Simulation summary

- CrN(100) [Fm3̄m] covered by Nb₂B₃(010) [Cmcm]: r²SCAN+rVV10 shortest distance across the interface 2.06 Å, interface dipole barrier 0.65 eV
- CoRu₈ [I4/mmm, no. 139]: DFT-LDA near-Fermi-level density of states (DOS, window half-width ≈ 0.2 eV) 1.108 states/eV per atom
- antifluorite Rb2Se [Fm-3m]: r²SCAN+rVV10 formation energy from the elements -1.26 eV atom⁻¹
- glassy Ge₂₀Te₅₁Se₂₉: r²SCAN+rVV10 (remark: a learned potential made the glass) ρ 5.018 g cm⁻³, Young's modulus (Y) 18.105 GPa, mean coordination number ⟨r⟩ 2.467, average bond distance 2.578 Å, energy of formation -0.024 eV atom⁻¹